{"formula": "orthorhombic V-In-Sn compound V4InSn7", "sg": "Amm2, orthorhombic", "xc": "r2SCAN", "total magnetic moment per atom [Bohr magnetons per atom]": 0.00}
{"formula": "rhombohedral CaSb2RuO6", "sg": "R3, rhombohedral", "case": "-1.5% uniaxial strain along [0001]", "xc": "HSE06", "remark": "doubtful", "calculated bandgap [eV]": 1.57}
{"formula": "monoclinic Pu4PI5", "sg": "C2/m, monoclinic", "xc": "HSE06", "calculated bandgap [eV]": 0.00}
{"formula": "triclinic Li6MnFe3(PO4)6", "sg": "P1, triclinic", "xc": "r2SCAN+U", "Mn-site V_zz [×10²¹ V/m²]": -5.75, "manganese electric field gradient (EFG) asymmetry parameter": 0.38, "Mn quadrupolar coupling constant C_Q (absolute value) [MHz]": 45.9, "maximum manganese nuclear quadrupole resonance (NQR) frequency [MHz]": 13.4}
{"formula": "orthorhombic AuGe2SiP4", "sg": "Fmm2, orthorhombic", "xc": "r2SCAN", "single-crystal elastic constant C44 [GPa]": 54.2, "single-crystal elastic constant C55 [GPa]": 50.6, "single-crystal elastic constant C66 [GPa]": 34.2}
{"formula": "monoclinic Ag2GeF6", "sg": "P21/c, monoclinic", "xc": "r2SCAN shifted to the HSE06 gap", "static refractive index n(0)": 1.53, "high-frequency dielectric constant ε_∞": 2.35, "real refractive index (589 nm)": 1.55, "zero-frequency electronic birefringence Δn(0)": 0.004, "birefringence Δn at 589 nm": 0.004, "Abbe coefficient": 67}
{"formula": "Ni2AuCuIn8", "sg": "P422", "case": "+0.75% shear strain between [001] and [110]", "xc": "r2SCAN", "density of electronic states g(E) within roughly 0.4 eV on either side of the Fermi level [states/eV per atom]": 0.406, "strain energy [meV/atom]": 0.037, "shear stress τ [GPa]": 0.080}
{"formula": "monoclinic SnWO4 (tin tungsten oxide)", "sg": "P21/c, monoclinic", "xc": "r2SCAN", "density [g/cm3]": 7.09, "E_compound − E_competing phases [meV/atom]": 47, "crystal binding energy relative to isolated atoms [eV atom⁻¹]": 5.74}